Simulation summary

HSE predicts that interstitial H in 3C-SiC [F-43m, #216] has a (+1/-1) charge transition level above the VBM of 1.77 eV and a (+1/-1) charge transition level below the CBM of 0.46 eV.
HSE predicts that Ga3PN2 [Cmc21] (on the lattice of Ga3AsN2) has a lowest zone-center optical phonon frequency (negative if imaginary) of 118.0 cm^-1.
r²SCAN gives a (0 0 1)-oriented chalcopyrite CdSiAs<sub>2</sub> surface [I-42d, #122] (top layer half a plane of As, then CdSi, from the bulk band edges) a CBM depth below vacuum of 4.2 eV. In the lab, CdSiAs2 (chalcopyrite, I-42d) shows a surface electron affinity of 3.85 eV.
HSE predicts that RbRhNpS3 [P21/m] has a calculated bandgap of 0.0 eV.
r²SCAN predicts that LaNiC [P42/mmc] has an Im ε<sub>inter</sub> at ħω = 3 eV of 10 and an Im ε<sub>inter</sub> at ħω = 5 eV of 5.5.
r²SCAN predicts that Zr<sub>2</sub>SiAsS<sub>2</sub> [P-4m2, #115] has an average QTAIM charge of Zr of 1.84 e, an average QTAIM charge of Si of -0.28 e, an average QTAIM charge of As of -0.95 e and an average QTAIM charge of S of -1.22 e.
r²SCAN gives MgAg7In2Sn2 [I4/mmm] an ε<sub>1</sub> at 633 nm of -23 and an absorptive part ε<sub>2</sub> of the complex permittivity for 633 nm light of 15.
r²SCAN gives RhHgAg<sub>2</sub>F<sub>8</sub> [P2/m, #10] a total DOS at the Fermi energy calculated with SOC of 0.38 per eV per atom.
r²SCAN gives a (2 1 0)-oriented BeLiSb surface [F-43m, #216] a surface energy γ of 0.9 J/m².
r2SCAN shifted to the HSE06 gap gives Cu<sub>3</sub>YPbBa<sub>2</sub>O<sub>7</sub> [Cm, #8] a calculated absorption onset energy minus bandgap of 0.99 eV, a direct absorption edge (α = 10 μm⁻¹) of 3.24 eV, an α<sub>dir</sub>(589 nm) of 0.00 per μm and a limiting efficiency of a 0.5-micrometre-thick solar cell based on the direct absorption spectrum of 5.0 %.
MACE-MPA-0 (machine-learned potential) predicts that NiZn<sub>5</sub>Se<sub>8</sub> [F-43m, #216] has an E<sub>form</sub> of -0.3 eV/atom.
r2SCAN + SOC predicts that ThK<sub>4</sub>O<sub>4</sub> [C2/m, #12] has a spin splitting of the valence band of 0.00 meV, a k-linear spin-splitting coefficient of the valence band of 0.00 eV Å, a conduction-electron spin splitting of 0.00 meV and a linear spin-splitting coefficient of the conduction band of 0.00 eV Å.
GGA-PBEsol gives NbCaBa<sub>2</sub>O<sub>6</sub> [C2/m, #12] a V/N of 15 Å³ per atom.
DD-PBE0 gives CuLi<sub>4</sub>AsBrCl [Imm2, #44] a calculated bandgap of 2.5 eV.
PET-MAD-S 1.6 (machine-learned potential) gives IrGe [P2<sub>1</sub>3, #198] a lowest zone-center optical phonon frequency (negative if imaginary) of 90.19 cm^-1.
r²SCAN gives Sc4Pt2ZnGa [R-3m] a N(E<sub>F</sub>) of 0.44 per eV per atom.